Simulation summary

## Cr3Se4 [R-3]
SevenNet-0 (machine-learned potential) results
unit cell volume (hexagonal axes, 42 atoms): 907.9 Å³